Compound	Space group	Functional	Result
bcc Fe	Im-3m	DFT (r2SCAN)	Fe RMS displacement per axis at 298 K 0.071 Å
ZnGa3Al3	P63/m	DFT (r2SCAN)	Drude plasma energy ħΩ_p 10.18 eV; root mean square (RMS) electron velocity on the Fermi surface 13.2 ×10⁵ m/s; figure of merit ρ0λ 6.58 ×10⁻¹⁶ Ω m²; lowest free-carrier plasma energy 10.13 eV; largest principal value of ωp 10.26 eV; ρ0λ along the best axis 6.42 ×10⁻¹⁶ Ω m²